formula  symmetry  theory  result
Zr3TiO  Pm-3m, No. 221  r2SCAN meta-GGA  unit-cell volume 89.80 Å³; number of atoms in the cell 5; volume per atom 17.96 Å³
YLuSe2F2  R-3m  DFT (PBE)  unit-cell volume (hexagonal axes) 377.5 Å³; number of formula units Z 3; volume per atom 20.97 Å³
ceric oxide (CeO2)  I41/amd, No. 141  CHGNet 0.3.0 (machine-learned potential)  unit-cell volume 218.3 Å³; number of formula units Z 4
TaSbO4F2  Pnma, No. 62  r²SCAN+rVV10  unit-cell volume 464.6 Å³; number of formula units Z 4
TiPt5  Cmmm  SevenNet-0 (machine-learned potential)  unit-cell volume 186.9 Å³; number of formula units Z 2
Re3Pt12Cu  P4/mmm, No. 123  HSE06 hybrid DFT  unit-cell volume 236.4 Å³; number of atoms in the cell 16
TiV2NbO8  C222, No. 21  DFT (PBEsol)  unit-cell volume (24 atoms) 274.5 Å³; volume per atom 11.44 Å³
VFeCoRh  Pmmm, No. 47  PET-OMat-S (machine-learned potential)  unit-cell volume 49.16 Å³; number of atoms in the cell 4
ScRh5  Cmmm, No. 65  r2SCAN meta-GGA  unit-cell volume (Z = 2) 173.8 Å³; volume per atom 14.48 Å³
Ga4Se3S2  C2/m  DFT (PBEsol)  unit-cell volume 356.7 Å³; number of formula units Z 2; volume per atom 19.82 Å³
Y2Os3Be  R-3m, No. 166  r2SCAN meta-GGA  unit-cell volume (hexagonal axes) 306.5 Å³; number of atoms in the cell 18
C12H26Br2CaN6O8  P-1, No. 2  r²SCAN+rVV10  unit-cell volume 534.1 Å³; number of formula units Z 1; volume per atom 9.710 Å³
LaNi3Cu2  P6/mmm, No. 191  HSE06 hybrid DFT  unit-cell volume (Z = 1) 87.96 Å³; volume per atom 14.66 Å³
Ca4PdZn  P4/mmm, No. 123  r2SCAN meta-GGA  unit-cell volume (6 atoms) 175.0 Å³
Ni6Co5Pt  Pm, No. 6  DFT (PBEsol)  unit-cell volume 130.6 Å³; number of formula units Z 1; volume per atom 10.88 Å³
monoclinic boron trisulfide  P21/c, No. 14  DFT (PBEsol)  unit-cell volume (40 atoms) 826.4 Å³
BiGaS3  P21/m, No. 11  MACE-MPA-0 (machine-learned potential)  unit-cell volume 272.6 Å³; number of atoms in the cell 10; volume per atom 27.26 Å³
iron(II) metasilicate (FeSiO3)  C2/c, No. 15  HSE06 hybrid DFT  unit-cell volume (Z = 8) 451.2 Å³
lanthanum iron oxide perovskite  Pnma, No. 62  DFT (PBEsol)  unit-cell volume 222.8 Å³; number of formula units Z 4
cobaltous chromate (CoCrO4)  Cmcm, No. 63  DFT (PBEsol)  unit-cell volume (Z = 4) 249.9 Å³; volume per atom 10.41 Å³
Zr2CP  P4/mmm, No. 123  DFT-LDA  unit-cell volume 60.82 Å³; number of atoms in the cell 4; volume per atom 15.20 Å³
Sr2Cu2Tl  R-3m, No. 166  DFT (PBEsol)  unit-cell volume (hexagonal axes, 15 atoms) 414.4 Å³
Fr2RaNb2O7  C2/m, No. 12  r2SCAN meta-GGA  unit-cell volume (Z = 2) 426.5 Å³; volume per atom 17.77 Å³
ScIrPdZn  F-43m, No. 216  r2SCAN meta-GGA  unit-cell volume (16 atoms) 244.6 Å³
CsSrCO3F  P-6m2  SevenNet-l3i5 (machine-learned potential)  unit-cell volume 127.5 Å³; number of atoms in the cell 7
Zn15PtTi16O48  P1, No. 1  r²SCANh  unit-cell volume 828.0 Å³; number of formula units Z 1
KInTe2  I4/mcm, No. 140  DFT (PBEsol)  unit-cell volume (16 atoms) 533.1 Å³
Cd3Cu3P4  P-42m  PET-OMAD-S (machine-learned potential)  unit-cell volume 187.7 Å³; number of formula units Z 1
NaSr3PbB3N6  R-3m, No. 166  DFT (PBEsol)  unit-cell volume (hexagonal axes, 42 atoms) 631.7 Å³; volume per atom 15.04 Å³
InSn3  P-6m2, No. 187  PET-MAD-S 1.6 (machine-learned potential)  unit-cell volume 107.2 Å³; number of atoms in the cell 4
Sr2SnS3F2  Pnma, No. 62  HSEsol  unit-cell volume (Z = 4) 649.9 Å³
BaSiV2O8  P-3m1  r2SCAN meta-GGA  unit-cell volume 171.6 Å³; number of atoms in the cell 12